Calculations on zinc tin diarsenide (Fdd2) with PET-OMAD-S (machine-learned potential) yield a volume of the unit cell of 802.0 Å³ and a number of formula units Z of 8. Calculations on As₅Ga₇Sb₂ (I-4m2) with DFT (PBEsol) yield a volume of the unit cell (28 atoms) of 679.8 Å³. Calculations on Ba₃BiO (barium bismuth oxide) (Pm-3m) with r²SCAN+rVV10 yield a volume of the unit cell (Z = 1) of 158.5 Å³. Calculations on Y2ScCrS6 (P21/c) with r2SCAN meta-GGA yield a volume of the unit cell of 402.8 Å³ and a number of formula units Z of 2. With r2SCAN meta-GGA, we obtain for WOs₂Si₂ (tungsten osmium silicide) (P-3m1) a volume of the unit cell (5 atoms) of 77.20 Å³. With r2SCAN meta-GGA, we obtain for V₆MoFe intermetallic (Cmmm) a volume of the unit cell (Z = 2) of 208.5 Å³. With DFT (PBEsol), we obtain for W2IrCu (Cmmm) a volume of the unit cell (Z = 2) of 113.8 Å³. Calculations on OPrS (Cmce) with DFT (PBE) yield a volume of the unit cell (24 atoms) of 461.5 Å³. Calculations on MgCr₂Te₄ (magnesium chromium telluride) (Fd-3m) with r²SCAN+rVV10 yield a volume of the unit cell of 1550 Å³, a number of formula units Z of 8 and a volume per atom of 27.67 Å³. With DFT (PBEsol), we obtain for Bi2O2S (I4/mmm) a volume of the unit cell of 173.7 Å³, a number of formula units Z of 2 and a volume per atom of 17.37 Å³. Calculations on Cd₅MgS₄Te₂ (P3m1) with PBEsol+D3 yield a volume of the unit cell (12 atoms) of 320.8 Å³ and a volume per atom of 26.73 Å³. With HSE03, we obtain for Hf₃TiPd₂ intermetallic (P4mm) a volume of the unit cell of 111.7 Å³, a number of formula units Z of 1 and a volume per atom of 18.62 Å³. With DFT (PBE), we obtain for InLiO (indium lithium oxide) (P4/mmm) a volume of the unit cell (Z = 1) of 41.74 Å³ and a volume per atom of 13.91 Å³. Calculations on TiTa₅Pt₂ intermetallic (P-4m2) with DFT (PBEsol) yield a volume of the unit cell (Z = 1) of 133.4 Å³. Calculations on C₂N₂Nb₃Zr (P3m1) with HSE06 hybrid DFT yield a volume of the unit cell of 91.06 Å³ and a number of atoms in the cell of 8. With HSE06 hybrid DFT, we obtain for Nb3WAl2C2 (P3m1) a volume of the unit cell of 112.4 Å³, a number of atoms in the cell of 8 and a volume per atom of 14.05 Å³. With r2SCAN meta-GGA, we obtain for BaCs₃SbTe (P3m1) a volume of the unit cell of 287.3 Å³, a number of formula units Z of 1 and a volume per atom of 47.89 Å³. Calculations on Cs₂Sn₂S₅ (cesium tin sulfide) (C2/c) with r²SCAN+rVV10 yield a volume of the unit cell of 1063 Å³, a number of atoms in the cell of 36 and a volume per atom of 29.52 Å³. With r²SCAN+rVV10, we obtain for MgLa2Te4 (R-3m) a volume of the unit cell (hexagonal axes) of 749.4 Å³ and a number of atoms in the cell of 21. Calculations on NaBiSn₂O₆ (sodium bismuth tin oxide) (Cmm2) with DFT (PBEsol) yield a volume of the unit cell (20 atoms) of 267.6 Å³. With PET-MAD-S 1.6 (machine-learned potential), we obtain for GeN₄SiZn₂ (Pc) a volume of the unit cell of 172.7 Å³ and a number of atoms in the cell of 16. With r2SCAN meta-GGA, we obtain for Ga₂O₅P (P-1) a volume of the unit cell of 170.2 Å³ and a number of atoms in the cell of 16. Calculations on YNi₄B (yttrium nickel boride) (P6/mmm) with r²SCAN+rVV10 yield a volume of the unit cell of 144.4 Å³, a number of atoms in the cell of 12 and a volume per atom of 12.03 Å³. Calculations on TiCoZn intermetallic (Cmcm) with r2SCAN meta-GGA yield a volume of the unit cell of 158.8 Å³ and a number of formula units Z of 4.